DFT results

Compound, Space group, System, Theory, Remark, Highest power factor over relaxation time (300 K) [×10¹⁰ W/(m K² s)], Highest power factor over relaxation time (600 K) [×10¹⁰ W/(m K² s)], Highest power factor over relaxation time (900 K) [×10¹⁰ W/(m K² s)]
lutetium titanium oxide Lu₂TiO₅, "Cmcm, no. 63", CB electrons, r²SCAN+SOC, "The electrons are so heavy that they may hop rather than move in bands, which the calculation assumes", 22, 24, 22
potassium biselenite, "P1̄, no. 2", holes in the valence band, r²SCAN+SOC, -, 12, 16, 14